ZrMoZn₄ (F4̄3m) | r2SCAN meta-GGA | electric field gradient Vzz at Zr 0.00 ×10²¹ V/m² | electric field gradient Vzz at Mo 0.00 ×10²¹ V/m² | electric field gradient Vzz at Zn 5.21 ×10²¹ V/m² | η of the EFG at Zn 0.00 | Zn quadrupolar coupling constant CQ (absolute value) 15.4 MHz | highest zero-field quadrupole resonance frequency of the Zn nuclei 4.61 MHz
L12 TiZn₃ (Pm3̄m), (221)-oriented surface | r2SCAN meta-GGA | surface energy per unit area 1.60 J/m2
Nd₂AgHg₃ (Fmmm) | r2SCAN meta-GGA | ΔHf -0.50 eV atom⁻¹
Na₃YPu₂S₆ (C2/m) | r2SCAN meta-GGA | electric field gradient Vzz at Y 1.61 ×10²¹ V/m² | η of the EFG at Y 0.10
NiAuZn₄ (C2/m) | r2SCAN meta-GGA | reflectivity for light of wavelength 450 nm 61 % | reflectivity for light of wavelength 550 nm 59 % | reflectivity for light of wavelength 633 nm 57 % | reflectivity for light of wavelength 650 nm 57 %
CdGa₄As₄S (R3m) | r2SCAN+rVV10 | theoretical VBM–CBM gap 0.93 eV
Ag2HgGeS4 (Pc) | r2SCAN meta-GGA | electron density-of-states effective mass 0.14 m_0 | CB effective density of states at 300 K 1.3e+18 cm⁻³ | energy separation between the two lowest conduction bands 1.25 eV | mh 1.2 m_0 | valence-band density-of-states effective mass 1.3 m_0 | hole effective density of states (Nv) at 300 K 3.9e+19 cm⁻³
Fe₅CoGe₆ (P2/m) | r2SCAN meta-GGA | d ln M/d ln V 1.62 | bulk modulus B 122 GPa
TaNb₁₄Ga (P4/mmm) | r2SCAN meta-GGA | ΔHf -0.04 eV atom⁻¹
a-O₆₂.₅Al₂₅Si₁₂.₅, La_Al defect | HSE06 hybrid DFT (remark: this method failed its lab check; a learned potential made the glass; HSE06 spreads holes too much in silica; the carrier often lies away from the defect) | σ of ε(0/-1) − E_VBM over sites 0.33 eV
P-43m Cu3TaSe4(110) on F-43m CdTe(110) | r2SCAN+rVV10 | d_min (film–substrate) 2.46 angstrom
BaSr₂MgSi₂O₈ (P3̄m1), (011̄1)-oriented surface | r2SCAN meta-GGA (remark: may be polar) | surface energy per unit area 1.88 J/m2